Calculated properties

tetragonal zinc aluminum telluride (I-42m), (001) slab by HSE06, with the vacuum from r²SCAN+rVV10 → E_vac − E_VBM (HSE06) 5.39 eV, EA (HSE06, most stable surface) 3.33 eV
orthorhombic TaTeF2 (Immm), (100) slab by HSE06, with the vacuum from r²SCAN+rVV10 → E_vac − E_VBM (HSE06) 5.77 eV, EA (HSE06, most stable surface) 4.36 eV
orthorhombic molybdic anhydride (Ama2), (010) slab by HSE06, with the vacuum from r²SCAN+rVV10 → E_vac − E_VBM (HSE06) 9.49 eV, surface HSE06 electron affinity 6.72 eV [experiment: MoO3 (Pnma): surface ionisation energy 9.5 eV, surface electron affinity 6.4 eV]
Si7P6S2 (P2/m), (100) surface by HSE06, with the vacuum from r²SCAN → E_vac − E_VBM (HSE06) 6.12 eV, surface HSE06 electron affinity 4.49 eV
antifluorite K2PtCl6 (Fm-3m), (111) surface by HSE06, with the vacuum from r²SCAN+rVV10 → E_vac − E_VBM (HSE06) 7.75 eV, EA (HSE06, most stable surface) 4.64 eV
monoclinic TlBiCl6 (C2/m), (100) slab by HSE06, with the vacuum from r²SCAN+rVV10 → E_vac − E_VBM (HSE06) 8.21 eV, surface HSE06 electron affinity 5.79 eV
monoclinic CaBiO2Cl (P2_1/m), (001) slab by HSE06, with the vacuum from r²SCAN+rVV10 → E_vac − E_VBM (HSE06) 7.04 eV, surface HSE06 electron affinity 2.44 eV
chalcopyrite copper aluminium ditelluride, (110) slab by HSE06, with the vacuum from r²SCAN+rVV10 → E_vac − E_VBM (HSE06) 5.42 eV, EA (HSE06, most stable surface) 3.15 eV